{"formula": "Al4Co3Ni", "sg": "P3m1", "xc": "PBEsol+DMFT", "Sommerfeld coefficient γ [mJ/(mol K²)]": 52.304}
{"formula": "CoRu2(11-20) surface", "sg": "P-6m2", "case": "d_slab = 4.0 Å", "xc": "PBEsol+DMFT", "Sommerfeld coefficient γ [mJ/(mol K²)]": 47.76}